Simulation summary

crystal & space group & method & result \\
\hline
AlTe (aluminum monotelluride) & R3m, rhombohedral & r2SCAN+D3(BJ) & unit cell volume (hexagonal axes) 374.9 Å³; number of formula units Z 6 \\
C4H4B2N20 & P-1 & r2SCAN+rVV10 & unit-cell volume (30 atoms) 344.4 Å³ \\
thallium rhenium oxide (Tl3ReO5) & I4mm, tetragonal & r2SCAN & unit cell volume (18 atoms) 328.1 Å³ \\
CoSb2 (cobalt diantimonide) & Pa-3, cubic & PET-OMat-S (machine-learned potential) & conventional cell volume 243.7 Å³; number of atoms in the cell 12; volume per atom 20.31 Å³ \\
intermetallic Au2Ni3Sn2 & C2/m, monoclinic & PBE & unit-cell volume 244.7 Å³; number of atoms in the cell 14; volume per atom 17.48 Å³ \\
scandium zinc tin silicide (Sc3Zn4SnSi) & P-6, hexagonal & PBEsol & cell volume V (Z = 1) 155.1 Å³ \\
intermetallic NiAg4 & Immm, orthorhombic & SevenNet-l3i5 (machine-learned potential) & volume of the unit cell 167.9 Å³; number of formula units Z 2 \\
intermetallic Zr2TiRe8Al & P3m1, trigonal & r2SCAN & cell volume V 199.8 Å³; number of atoms in the cell 12 \\
intermetallic Ta10Mo2Ni7 & Cmmm, orthorhombic & r2SCAN & cell volume 564.3 Å³; number of formula units Z 2 \\
TiW2O6 & P21/c & r2SCAN+U & volume of the conventional unit cell (Z = 2) 202.9 Å³ \\
PtZn3 & P-6m2 & r2SCAN & unit cell volume 57.94 Å³; number of formula units Z 1 \\
CsO2Sb & C2/c, monoclinic & r2SCAN & unit cell volume (Z = 4) 385.6 Å³ \\